1. K3NCl6 [P3]: DFT-r2SCAN conventional cell volume (20 atoms) 768.4 Å³
2. In$_4$As$_3$P [P-43m]: DFT (LDA) conventional cell volume 213.6 Å³, number of formula units Z 1, volume per atom 26.70 Å³